formula; space group; method; result
HfZr2N; C2/m, No. 12; DFT (PBEsol); "cell volume 140.7 Å³; number of atoms in the cell 8"
zinc-blende GaP; F-43m; DFT (PBEsol); "unit cell volume 160.5 Å³; number of atoms in the cell 8; volume per atom 20.07 Å³"
rock-salt magnesia; -; DFT (PBE); "volume of the unit cell (Z = 4) 76.97 Å³; volume per atom 9.621 Å³"
Ba2Pt4ZnSb3; P-4m2, No. 115; r2SCAN meta-GGA; conventional cell volume (10 atoms) 234.3 Å³
CaScMn2O6; Pmn2_1, No. 31; PBE+U; volume of the conventional unit cell (Z = 2) 215.0 Å³
BaSrZr2O6; P4/mmm, No. 123; DFT (PBE); "unit cell volume 148.7 Å³; number of formula units Z 1; volume per atom 14.87 Å³"
MgCu2-type SrPt2; -; MACE-MPA-0 (machine-learned potential); "conventional cell volume 489.4 Å³; number of formula units Z 8"
lanthanum aluminum oxide; Imma, No. 74; DFT (PBEsol); "conventional cell volume 215.9 Å³; number of atoms in the cell 20; volume per atom 10.80 Å³"
Ir6InAl; P4/mmm, No. 123; SG4; "cell volume 116.7 Å³; number of formula units Z 1"
NaCuHfSe3; Pnma, No. 62; DFT (PBEsol); unit cell volume (24 atoms) 518.5 Å³
CsCl-type CaPd; Pm-3m, No. 221; PET-MAD-S 1.6 (machine-learned potential); conventional cell volume (2 atoms) 42.90 Å³
YCCl; P21/c; r²SCAN+rVV10; "cell volume V 239.5 Å³; number of formula units Z 4"